Calculations on RbCeCuCl6 (P-1) with HSE06 yield a maximum magnitude of the atomic-sphere moment μ(Ce) of 0.97 μB and a maximum magnitude of the atomic-sphere moment μ(Cu) of 0.69 μB. With PET-OMat-S (machine-learned potential), we obtain for Co4FePd (P2/m) (remark: without LO-TO splitting) a highest Γ-point phonon frequency of 285 cm⁻¹. With ensemble Monte Carlo (on r2SCAN's valleys corrected by HSE06), we obtain for Sr2ZnMoO6 (I4/m) (remark: with imaginary phonons left out, with couplings borrowed from higher states) a percentage fall in electron velocity from its maximum on doubling the field of 6 %, an electron vd,max of 0.70 10⁷ cm/s, a field E at which electron vd reaches 90% of v_max of 1300 kV/cm, a MC-simulated electron mobility μn along the applied field of 16 cm²/Vs, an electron ⟨E⟩ at 300 kV/cm of 0.054 eV and an electron ⟨v⟩ over the first 50 nm travelled at F = 300 kV/cm of 0.34 10⁷ cm/s. Calculations on Bi4SeS2 (R-3m) with r2SCAN+rVV10 yield a ρλ product along the least favorable axis of 314 ×10⁻¹⁶ Ω m².